Computed values

CuB4O7 [Cmcm], element: Cu
functional: r²SCAN+U
Cu EFG Vzz: -18.22 10²¹ V/m²
Cu quadrupolar asymmetry parameter ηQ: 0.03
⁶³Cu quadrupole coupling constant: 96.91 MHz
⁶³Cu NQR frequency: 48.46 MHz